- Ag2Br13 (P-1): r2SCAN+rVV10 average atomic basin volume of silver from Bader analysis 18.6 Å^3, average atomic basin volume of bromine from Bader analysis 30.9 Å^3
- MgSnO3 (R3c): Meep, on r2SCAN with the gap of HSE06 flat-lens zone efficiency at λ = 532 nm 21 %
- InGaUCl6 (P-31c): r2SCAN+U average In Bader charge 0.86 e, average Ga Bader charge 0.77 e, average U Bader charge 2.42 e, average Cl Bader charge -0.68 e
- YGaN2 (P2/m): DFT (PBEsol) frequency of the lowest Γ-point optical mode (negative values denote imaginary frequencies) -274.4 cm-1
- PrDyS3 (Pnma): r2SCAN meta-GGA cell volume per atom 23.0 A^3/atom
- Ca2Pt4Al3Ge (P-4m2): r2SCAN meta-GGA average Ca Bader charge 1.46 e, average Pt Bader charge -2.22 e, average Al Bader charge 1.92 e, average Ge Bader charge 0.23 e
- Ba2Ir2Si2B (C2/m): r2SCAN meta-GGA real permittivity ε′ at 633 nm 5.1, imaginary dielectric function ε2(633 nm) 11
- Cu2MoBr6 (R-3): DFT-LDA (remark: doubtful: it includes the strain energy of another functional's geometry) E_form -0.63 eV atom⁻¹